Computed values

* CaEu2V2O8 [R-3m]: r2SCAN shifted to the HSE06 gap long-wavelength limit of the optical refractive index n_∞ 2.48, electronic part of the relative permittivity (ε_el) 6.17, refractive index at a wavelength of 589 nm 2.62, optical anisotropy Δn in the long-wavelength limit 0.419, Δn(589 nm) 0.894, lowest photon energy with direct absorption coefficient α_dir ≥ 1 μm⁻¹ 1.66 eV